formula; symmetry; case; functional; result
Y2Mg2In; R-3m; -; r²SCAN; magnetic moment 0.00 μB per atom
TaPd; P4/nmm, tetragonal; -; r2SCAN+rVV10+SOC; electronic DOS in a window of about ±0.4 eV centered on the Fermi energy 0.559 states/eV per atom
Li4TiMoO6; C2; -; r2SCAN+U; "E above hull 15 meV/atom; density ρ 4.04 g/cm3"
YPdAl5; P4/mmm; +1% uniaxial strain along [100], other dimensions held; v2-sregTM; electronic DOS in a window of about ±0.2 eV centered on the Fermi energy 0.313 states/eV per atom